DFT results

Formula & Symmetry & Method & Result \\
\hline
KBH₄ & R3̄m, #166 & r2SCAN & principal component of the electric field gradient at the boron site 0.021 ×10²¹ V/m²; EFG asymmetry (B) 0.00; magnitude of e²qQ/h at the B site 0.021 MHz; frequency of the uppermost B NQR line 0.010 MHz \\
RbSrGaF₆ & P312, #149 & r2SCAN & principal component of the electric field gradient at the fluorine site 8.37 ×10²¹ V/m²; EFG asymmetry (F) 0.15 \\
Na2AgNbSe4 & I-42m & r2SCAN & principal component of the electric field gradient at the niobium site -0.97 ×10²¹ V/m²; EFG asymmetry (Nb) 0.00; magnitude of e²qQ/h at the Nb site 7.54 MHz; frequency of the uppermost Nb NQR line 1.26 MHz; principal component of the electric field gradient at the selenium site 4.68 ×10²¹ V/m²; EFG asymmetry (Se) 0.46 \\
Cu2ZnSiTe2Se2 & Fmm2 & r2SCAN & principal component of the electric field gradient at the copper site -1.14 ×10²¹ V/m²; EFG asymmetry (Cu) 0.97; magnitude of e²qQ/h at the Cu site 6.04 MHz; frequency of the uppermost Cu NQR line 3.46 MHz; principal component of the electric field gradient at the zinc site 2.27 ×10²¹ V/m²; EFG asymmetry (Zn) 0.79 \\
SrZnIrO₅ & C2/c, #15 & r2SCAN & principal component of the electric field gradient at the strontium site 10.9 ×10²¹ V/m²; EFG asymmetry (Sr) 0.46; magnitude of e²qQ/h at the Sr site 80.1 MHz; frequency of the uppermost Sr NQR line 13.1 MHz; principal component of the electric field gradient at the zinc site 3.97 ×10²¹ V/m²; EFG asymmetry (Zn) 0.17 \\
Cu₆MnWSe₈ & P4̄m2, #115 & r2SCAN & principal component of the electric field gradient at the manganese site -0.76 ×10²¹ V/m²; EFG asymmetry (Mn) 0.00; magnitude of e²qQ/h at the Mn site 6.04 MHz; frequency of the uppermost Mn NQR line 1.81 MHz; principal component of the electric field gradient at the tungsten site 3.44 ×10²¹ V/m²; EFG asymmetry (W) 0.00 \\
C₁₇H₁₅BF₂N₂O₂ & P1̄, #2 & r2SCAN+rVV10 & principal component of the electric field gradient at the boron site 0.25 ×10²¹ V/m²; EFG asymmetry (B) 0.82; magnitude of e²qQ/h at the B site 0.246 MHz; frequency of the uppermost B NQR line 0.136 MHz \\
RaMgSi & P4/nmm, #129 & r2SCAN & principal component of the electric field gradient at the silicon site 0.89 ×10²¹ V/m²; EFG asymmetry (Si) 0.00 \\